- rhombohedral bismuth magnesium sulfide Bi2MgS4 (R-3m): HSE06+D3 unit cell volume (hexagonal axes, 21 atoms) 473.8 Å³, volume per atom 22.56 Å³
- SeS (P1): rev-vdW-DF2 (remark: doubtful: it relaxed to a cell whose proportions differ from the given one's by over 8%) unit cell volume (Z = 3) 145.4 Å³, volume per atom 24.24 Å³
- tetragonal Mg4AuTl intermetallic (I422): PET-OMat-S (machine-learned potential) unit cell volume 271.4 Å³, number of atoms in the cell 12, volume per atom 22.61 Å³
- titanium(IV) oxide-II: rigid-ion Morse (force field) unit cell volume 124.9 Å³, number of formula units Z 4
- orthorhombic ordered TiSe0.5S0.5 (Imma): BEEF-vdW (remark: doubtful: it relaxed to a cell whose proportions differ from the given one's by over 8%) unit cell volume (16 atoms) 298.9 Å³
- cubic barium scandium gold oxide Ba2ScAuO6 (Fm-3m): PBEsol unit cell volume (Z = 4) 538.1 Å³, volume per atom 13.45 Å³
- orthorhombic Y2ScTi3Pt3 intermetallic (Amm2): rVV10+SOC unit cell volume 366.1 Å³, number of formula units Z 2, volume per atom 20.34 Å³
- orthorhombic strontium disulfide (Immm): HSE06 unit cell volume (6 atoms) 160.3 Å³
- orthorhombic scandium indium chromium oxide ScInCrO6 (Fmm2): PET-MAD-S 1.6 (machine-learned potential) unit cell volume 429.1 Å³, number of formula units Z 4, volume per atom 11.92 Å³
- trigonal Ti4Al2CN (P-3m1): PBEsol unit cell volume (8 atoms) 106.0 Å³, volume per atom 13.25 Å³
- orthorhombic tin germanide SnGe7 (Pmm2): SevenNet-l3i5 (machine-learned potential) unit cell volume 200.3 Å³, number of formula units Z 1
- tetragonal Cs4RbCuO2Se (P4/mmm): mBEEF unit cell volume 328.4 Å³, number of atoms in the cell 9, volume per atom 36.49 Å³
- tetragonal scandium hafnium silicide ScHfSi (I4/mmm): PBE unit cell volume (12 atoms) 240.2 Å³
- MgYPt2 (Fm-3m): PBEsol unit cell volume 292.9 Å³, number of atoms in the cell 16
- α-quartz SiO2 (P3221): LDA unit cell volume (9 atoms) 103.0 Å³
- BaSn7S8 (Cm): r2SCAN unit cell volume 855.0 Å³, number of atoms in the cell 32, volume per atom 26.72 Å³
- CuSO4 (I-4): rMS-RPBEl (remark: doubtful: it relaxed to a cell whose proportions differ from the given one's by over 8%) unit cell volume (12 atoms) 171.3 Å³, volume per atom 14.28 Å³
- Pd2Ta4O13 (P-1): r2SCAN unit cell volume (19 atoms) 278.5 Å³, volume per atom 14.66 Å³
- orthorhombic La2SiO4Se (Pbcm): HSE06 unit cell volume 516.8 Å³, number of atoms in the cell 32
- rhombohedral barium aluminum titanium oxide BaAl2TiO6 (R32): r2SCAN unit cell volume (hexagonal axes) 322.5 Å³, number of atoms in the cell 30
- orthorhombic rubidium thallium gold iodide RbTlAu2I4 (I222): PBEsol unit cell volume 605.0 Å³, number of atoms in the cell 16
- tetragonal strontium tantalum phosphide Sr2TaP2 (P4/nmm): r2SCAN unit cell volume (Z = 2) 260.6 Å³
- tetragonal TaNbAl2 intermetallic (P4/mmm): r2SCAN unit cell volume 66.48 Å³, number of formula units Z 1
- orthorhombic Ga3AlAs2Sb2 (Pmm2): SevenNet-0 (machine-learned potential) unit cell volume 213.9 Å³, number of formula units Z 1, volume per atom 26.74 Å³